First-principles data

## cubic Mn3MoN4 (space group P-43m)
r²SCAN results
magnetic moment: 0.00 μB/atom

## orthorhombic Ti3Sn7O20 (space group Cmmm), interstitial H
DD-RSH-CAM results
remark: further charges may be stable
transition level above valence band (+1/0): 3.75 eV
transition level below conduction band (+1/0): 1.35 eV

## MoMnAs2 (space group Pmn21)
r²SCAN results
volume: 16.1 Å³/atom

## W2B (space group I4/mcm), +4.5% uniaxial strain along [100]
PET-OMAD-S (machine-learned potential) results
lowest optical phonon at the zone centre (negative if imaginary): 16.82 cm⁻¹

## BaO (space group P63/m)
r2SCAN+rVV10 results
distance to the next valence band: 0.02 eV

## PdSi/Si(110), with W segregated at the interface
r2SCAN with HSE06 band edges results
remark: this method failed its lab check
electron barrier: 0.60 eV
hole barrier: 0.52 eV

## Sc2Mg2CuAu2Zn (space group P-4m2)
r²SCAN results
states at the Fermi level per eV per atom of its element (Sc 3d): 1.16
states at the Fermi level per eV per atom of its element (Cu 3d): 0.11
states at the Fermi level per eV per atom of its element (Au 5d): 0.077
states at the Fermi level per eV per atom of its element (Zn 3d): 0.011

## (111)-oriented B1 ZrN surface, top layer half a plane of Zr, then N
r²SCAN results
work function: 3.85 eV
experimental value: ZrN (Fm-3m): work function 3.9 eV

## trigonal Rh4IrPt7 (space group P-3m1)
r²SCAN results
bulk modulus: 284 GPa

## YCu4Au3O12 (space group Im-3)
r²SCAN results
elastic constant (C11): 330 GPa
elastic constant (C12): 136 GPa
elastic constant (C44): 101 GPa

## NbS2IBr (space group P-1)
HSE06+D3 results
calculated smallest direct gap: 2.399 eV

## tetragonal CaCuMg6O8 (space group P4/mmm)
r2SCAN+U results
reflectance (450 nm): 9 %
reflectance (550 nm): 7 %
reflectance (633 nm): 7 %
reflectance (650 nm): 6 %

## triclinic Rb2In2B2P4O16(OH)2 (space group P-1)
r²SCAN results
elastic constant (C44): 37.4 GPa
elastic constant (C55): 36.4 GPa
elastic constant (C66): 45.3 GPa
elastic constant (C14): -10.1 GPa
elastic constant (C15): 2.1 GPa
elastic constant (C16): -0.2 GPa

## CuIn3Se5 (space group P1)
HSE06 results
calculated least direct gap: 1.18 eV

## monoclinic KPb2OsO6 (space group P21/c)
r²SCAN results
states at Fermi level with spin-orbit coupling: 0.18 per eV per atom

## orthorhombic ZrGeTeSe3 (space group Cmc21)
r2SCAN+rVV10 results
rms displacement along one axis at 0 K (Zr): 0.037 Å
rms displacement along one axis at 0 K (Ge): 0.043 Å
rms displacement along one axis at 0 K (Te): 0.040 Å
rms displacement along one axis at 0 K (Se): 0.043 Å

## CaC2-type LuC2
SCAN results
lattice constant a: 3.546 Å
lattice constant c: 6.011 Å
experimental value: a = 3.563, c = 5.964 Å (CaC2 type, 297 K, neutron diffraction)

## Ba2YTaO6 (space group I4/m), holes
HSE06 + SOC results
Seebeck coefficient at 900 K (doping 1e+18 per cm³): 863 μV/K
Seebeck coefficient at 900 K (doping 1e+19 per cm³): 665 μV/K
Seebeck coefficient at 900 K (doping 1e+20 per cm³): 466 μV/K
Seebeck coefficient at 900 K (doping 1e+21 per cm³): 268 μV/K

## chalcopyrite AgGaSe2, interstitial H
DD-RSH-CAM results
transition level above valence band (+1/-1): 1.59 eV
transition level below conduction band (+1/-1): 0.30 eV

## cubic Cu6GaO8 (space group Fm-3m)
r²SCAN results
nearest neighbours (Cu–O): 1.89 Å
nearest neighbours (Ga–O): 2.16 Å

## rhombohedral Eu6IO12 (space group R-3)
r²SCAN results
sizes of spin moments (with spin-orbit coupling, Eu): 6.02 μB
net spin moment (with spin-orbit coupling): 36.86 μB per formula unit

## Ca3Sb2S4Te2 (space group R-3m)
r2SCAN+D3(BJ) results
lowest optical phonon at the zone centre (negative if imaginary): 25.06 cm⁻¹

## monoclinic InGa3N3As (space group Cm)
r²SCAN results
lowest optical phonon at the zone centre (negative if imaginary): 74.94 cm⁻¹

## monoclinic Ag3As11 (space group Cm)
r2SCAN+rVV10 results
distance to the next valence band: 0.20 eV

## cubic Nb3Sb (space group Pm-3n)
SCAN results
density of states within about 0.4 eV of the Fermi level: 0.678 states/eV per atom

## rhombohedral YOF(0001)/cubic Si(100), coincidence cell 3
r2SCAN+rVV10 results
shortest distance across: 1.74 Å
interface dipole: -1.71 eV

## La4Si2O7S3 (space group I41/amd), Zr on La's site, site 16h at 0 0.01 0.34
r2SCAN with HSE06 band edges results
remark: further charges may be stable
emission width at 300 K (hole capture at charge 0): 0.56 eV

## orthorhombic CoPSe (space group Pbca), I dopant on a Se site, under the most favorable growth conditions for the defect
r2SCAN with HSE06 band edges results
remark: further charges may be stable
formation energy with Fermi level at valence band top (charge +1): 1.84 eV
formation energy with Fermi level at valence band top (charge 0): 3.27 eV

## tetragonal rutile SnO2, pair made of a Zn dopant on a Sn site and a Zn dopant on a Sn site
HSE06 results
remark: Zn_Sn–Zn_Sn(-4) may not be converged
binding energy (positive if they attract) (Zn_Sn(-2) + Zn_Sn(-2) → Zn_Sn–Zn_Sn(-4)): -1.52 eV

## Li3DySb2 (space group P-3m1)
HSE06 results
undoped carriers of each sign (300 K): 9.3e+17 per cm³
undoped carriers of each sign (600 K): 8.5e+18 per cm³
undoped carriers of each sign (900 K): 2.4e+19 per cm³

## rhombohedral Pt2S3 (space group R-3m)
r2SCAN+rVV10 results
absorption of a small sphere in water (400 to 700 nm): 13 μm²/μm³
absorption of a small sphere in water (700 to 1350 nm): 4.6 μm²/μm³

## monoclinic Ca3Ga3Al (space group C2/m)
r²SCAN results
mean Bader charge (Ca): 1.34 e
mean Bader charge (Ga): -1.50 e
mean Bader charge (Al): 0.49 e